Simulation summary

Formula; Space group; Theory; Result
BaNi₂As₄; Fddd, orthorhombic; r2SCAN meta-GGA; volume of the conventional unit cell (56 atoms) 1169 Å³
CuGe₂SSe₂; Imm2, orthorhombic; DFT (PBEsol); "unit cell volume 220.3 Å³; number of atoms in the cell 12"